Q: What does r2SCAN give for Au<sub>2</sub>SrBa in P4/mmm, #123?
A: The real dielectric function ε<sub>1</sub>(633 nm) is -3.1 and the imaginary part of the dielectric function at 633 nm is 5.7.

Q: What does r2SCAN give for Rh<sub>5</sub>Ti in Cmmm, #65?
A: The real dielectric function ε<sub>1</sub>(633 nm) is -16 and the imaginary part of the dielectric function at 633 nm is 41.

Q: What does r2SCAN give for Sn<sub>2</sub>GaBa in P2<sub>1</sub>/m, #11?
A: The real dielectric function ε<sub>1</sub>(633 nm) is 8.5 and the imaginary part of the dielectric function at 633 nm is 22.

Q: What does r2SCAN+rVV10 give for TlCuScSe3 in P21/m?
A: The real dielectric function ε<sub>1</sub>(633 nm) is 7.2 and the imaginary part of the dielectric function at 633 nm is 1.9.

Task: estimate the r2SCAN result for Sn<sub>2</sub>Au<sub>2</sub>Ni<sub>3</sub> in R-3m, #166.
Answer: real dielectric function ε<sub>1</sub>(633 nm) -3.2 and imaginary part of the dielectric function at 633 nm 12

Q: What does r2SCAN give for AuPtRhHf in I-4m2, #119?
A: The real dielectric function ε<sub>1</sub>(633 nm) is 4.5 and the imaginary part of the dielectric function at 633 nm is 19.

Task: estimate the r2SCAN result for TaCo2B2 in I4/mmm.
Answer: real dielectric function ε<sub>1</sub>(633 nm) -1.7 and imaginary part of the dielectric function at 633 nm 23

Q: What does r2SCAN give for In<sub>4</sub>PtSc<sub>5</sub> in P4/mmm, #123?
A: The real dielectric function ε<sub>1</sub>(633 nm) is 2.8 and the imaginary part of the dielectric function at 633 nm is 15.

Task: estimate the r2SCAN result for Au<sub>2</sub>Pd<sub>5</sub>Mg<sub>2</sub> in C2/m, #12.
Answer: real dielectric function ε<sub>1</sub>(633 nm) -7.8 and imaginary part of the dielectric function at 633 nm 18

Task: estimate the r2SCAN+rVV10 result for Bi2In2Te5 in P-3m1.
Answer: real dielectric function ε<sub>1</sub>(633 nm) 0.47 and imaginary part of the dielectric function at 633 nm 30

Task: estimate the r2SCAN result for Au<sub>3</sub>Ba in Pmmm, #47.
Answer: real dielectric function ε<sub>1</sub>(633 nm) -2.0 and imaginary part of the dielectric function at 633 nm 15

Q: What does r2SCAN give for Al<sub>2</sub>Ag<sub>2</sub>Y in I4/mmm, #139?
A: The real dielectric function ε<sub>1</sub>(633 nm) is -3.5 and the imaginary part of the dielectric function at 633 nm is 9.8.

Q: What does r2SCAN give for InZn<sub>4</sub>Au<sub>5</sub> in P4/mmm, #123?
A: The real dielectric function ε<sub>1</sub>(633 nm) is -21 and the imaginary part of the dielectric function at 633 nm is 21.

Q: What does r2SCAN+rVV10 give for AgTlFr<sub>2</sub>I<sub>6</sub> in Fm-3m, #225?
A: The real dielectric function ε<sub>1</sub>(633 nm) is 2.4 and the imaginary part of the dielectric function at 633 nm is 1.7.

Q: What does r2SCAN give for TiWB4 in Immm?
A: The real dielectric function ε<sub>1</sub>(633 nm) is -15 and the imaginary part of the dielectric function at 633 nm is 21.

Q: What does r2SCAN give for Ni<sub>2</sub>CaSi in Cmcm, #63?
A: The real dielectric function ε<sub>1</sub>(633 nm) is -2.2 and the imaginary part of the dielectric function at 633 nm is 16.

Task: estimate the r2SCAN result for Ga<sub>4</sub>Ir<sub>2</sub>Ru in I4/mmm, #139.
Answer: real dielectric function ε<sub>1</sub>(633 nm) 6.2 and imaginary part of the dielectric function at 633 nm 29

Task: estimate the r2SCAN result for NiMg<sub>11</sub>Sr in C2/m, #12.
Answer: real dielectric function ε<sub>1</sub>(633 nm) -20 and imaginary part of the dielectric function at 633 nm 17

Q: What does r2SCAN give for PtPdY<sub>2</sub> in P2<sub>1</sub>/m, #11?
A: The real dielectric function ε<sub>1</sub>(633 nm) is -0.14 and the imaginary part of the dielectric function at 633 nm is 13.

Q: What does r2SCAN give for InZn<sub>2</sub>Sc<sub>2</sub> in Cmmm, #65?
A: The real dielectric function ε<sub>1</sub>(633 nm) is -1.2 and the imaginary part of the dielectric function at 633 nm is 14.

Q: What does r2SCAN give for ZrHf<sub>4</sub>Mg<sub>2</sub> in Cmmm, #65?
A: The real dielectric function ε<sub>1</sub>(633 nm) is -8.4 and the imaginary part of the dielectric function at 633 nm is 19.

Task: estimate the r2SCAN+rVV10 result for PdBaSb in P6<sub>3</sub>/mmc, #194.
Answer: real dielectric function ε<sub>1</sub>(633 nm) -0.90 and imaginary part of the dielectric function at 633 nm 11

Q: What does r2SCAN give for MgSn in Pmmn?
A: The real dielectric function ε<sub>1</sub>(633 nm) is -3.4 and the imaginary part of the dielectric function at 633 nm is 44.

Task: estimate the r2SCAN result for Ag<sub>2</sub>Pd<sub>5</sub>Hf in I4/mmm, #139.
Answer: real dielectric function ε<sub>1</sub>(633 nm) 3.7 and imaginary part of the dielectric function at 633 nm 27